Simulation summary

nickel monosilicide [P4/nmm] / hybrid DFT (HSE06) / unit-cell volume (Z = 2): 45.36 Å³
LaPt2Cu2 [P4/mmm] / MACE-MPA-0 (machine-learned potential) / unit cell volume (5 atoms): 95.08 Å³ / volume per atom: 19.02 Å³
IrPt₄ [I4/m] / PET-OMat-S (machine-learned potential) / unit cell volume: 153.9 Å³ / number of atoms in the cell: 10 / volume per atom: 15.39 Å³
C₃N₃Nb₄Zr₂ [P3m1] / SevenNet-0 (machine-learned potential) / cell volume V: 139.8 Å³ / number of formula units Z: 1
NbMo2S5Se [Cm] / r²SCAN+D3(BJ) / unit cell volume (Z = 2): 335.4 Å³
Al₄As₃Sb [Pmm2] / PET-OMat-S (machine-learned potential) / unit cell volume: 200.7 Å³ / number of formula units Z: 1
Ag₂CuSn [P2₁/m] / DFT (r2SCAN) / volume of the unit cell: 138.6 Å³ / number of formula units Z: 2
PSY₂ [I4₁/amd] / r²SCAN+rVV10 / volume of the unit cell: 349.0 Å³ / number of atoms in the cell: 16 / volume per atom: 21.81 Å³
Al₂BaS₆Zr [I-42m] / DFT (PBE) / unit cell volume: 404.6 Å³ / number of formula units Z: 2
CoO₃Tc [R-3] / DFT (r2SCAN) / cell volume V (hexagonal axes): 315.0 Å³ / number of formula units Z: 6
Hg₇Mg₈Ti [P4mm] / DFT (r2SCAN) / unit cell volume (Z = 1): 327.4 Å³
MgO [P63/mmc] / DFT (LDA) / unit-cell volume: 65.84 Å³ / number of formula units Z: 2
lutetium pyrosilicate [C2/m] / PBEsol+D3(BJ) / conventional cell volume (22 atoms): 271.0 Å³
CoCuIn2 [Imm2] / DFT (PBEsol) / unit cell volume: 133.2 Å³ / number of atoms in the cell: 8
ordered Sn₀.₆₂₅Si₀.₃₇₅ [Amm2] / N12 / conventional cell volume: 455.1 Å³ / number of atoms in the cell: 16
Ga₃PSb₂ [Imm2] / DFT (LDA) / volume of the unit cell: 301.8 Å³ / number of formula units Z: 2
Fe₂NbO₉Sr₃ [P-3m1] / DFT (PBEsol) / unit cell volume: 173.8 Å³ / number of atoms in the cell: 15
Dion–Jacobson rubidium lanthanum tantalate / DFT (PBEsol) / cell volume V (11 atoms): 167.7 Å³ / volume per atom: 15.25 Å³
TlCNS [Pbcm] / PET-MAD-S 1.6 (machine-learned potential) / unit-cell volume (Z = 4): 348.4 Å³
HfFe4Pd [F-43m] / DFT (PBEsol) / volume of the conventional unit cell (Z = 4): 307.9 Å³
Ce₂F₄S [R-3m] / r²SCAN+U / unit cell volume (hexagonal axes, Z = 3): 331.2 Å³
zinc-blende gallium nitride / PBE+D3 / cell volume (Z = 4): 93.72 Å³
B₂MgO₆Sn [R-3] / DFT (PBE) / cell volume V (hexagonal axes): 298.1 Å³ / number of atoms in the cell: 30
Bi₂GeSe₂Te₂ [I-4m2] / DFT (PBE) / cell volume V: 445.2 Å³ / number of atoms in the cell: 14
AuRhTa₂ [I4/mmm] / DFT (r2SCAN) / unit cell volume (Z = 2): 130.2 Å³
Be₂MgSe₄Zn [P-42m] / HSEsol / volume of the unit cell: 161.5 Å³ / number of formula units Z: 1
ilmenite nickel titanate / hybrid DFT (HSE06) (remark: not the ground state) / unit cell volume (hexagonal axes): 301.2 Å³ / number of atoms in the cell: 30
Mn₂S₄V [P-1] / r²SCAN+rVV10 / volume of the unit cell (14 atoms): 243.2 Å³ / volume per atom: 17.37 Å³
Sn5S4Te [R-3m] / PET-OMat-S (machine-learned potential) / unit cell volume (hexagonal axes): 792.8 Å³ / number of atoms in the cell: 30 / volume per atom: 26.43 Å³
Au5Al3 [P4/mmm] / DFT (r2SCAN) / unit cell volume (8 atoms): 130.7 Å³
Sc4Pt6Al7 [Im-3m] / DFT (PBE) / volume of the conventional unit cell (34 atoms): 581.1 Å³
GeSc₂SeTe₃ [Imm2] / DFT (PBE) / unit-cell volume (14 atoms): 393.2 Å³